According to mBEEF, WPd8 [I4/mmm] has an electronic DOS in a window of about ±0.4 eV centered on the Fermi energy of 0.782 states/eV per atom.

At the r2SCAN level, In3Ti2N5 [#143] shows a magnetic moment per atom of 0.00 Bohr magnetons per atom.

According to PBEsol, Ge2SiN4 [#122] (uniaxial strain ε = +1% along [001]) has a computed E_gap of 2.60 eV.

According to r²SCAN with HSE06 band edges, Bi on Sb's site in kyawthuite (BiSbO4) [C2/c] (remark: further charges may be stable) has a zero-phonon line (ZPL) for hole capture at q = -2 of 2.91 eV, a reorganization energy for hole capture by the q = -2 defect of 0.79 eV, a mean phonon energy of the q → q + 1 hole-capture transition with q = -2 of 64 meV, a lower-bound Huang-Rhys factor for capture of a hole by the defect with charge -2 of 12.3 and a peak photon energy emitted if hole capture by the -2 charge state is radiative of 2.11 eV.

According to r2SCAN, Zr2Ru6C [#225] has a Zr 4d orbital occupancy per atom of 2.9, an occupied Zr 4d band centre relative to E_F of -2.43 eV, a Ru 4d orbital occupancy per atom of 7.2, an occupied Ru 4d band centre relative to E_F of -2.36 eV, a C 2p orbital occupancy per atom of 3.1 and an occupied C 2p band centre relative to E_F of -5.52 eV.

At the r²SCAN with HSE06's shift level, amorphous titanium lanthanum oxide (Ti0.76La0.24O1.88) (remark: a learned potential made the glass) shows a computed optical gap E_opt from Tauc extrapolation of 4.209 eV and a real part of the refractive index at 633 nm of 2.265.

According to r2SCAN, Y2Pt4ZnAl3 [#115] has an atomic volume of 18.1 Å³ per atom.

According to r2SCAN, Ti5Ta2Nb2 [#2] has a C44 of 38.8 GPa, a C55 of 29.0 GPa, a C66 of 34.8 GPa, a C14 of -5.1 GPa, a C15 of -4.4 GPa and a C16 of 2.8 GPa.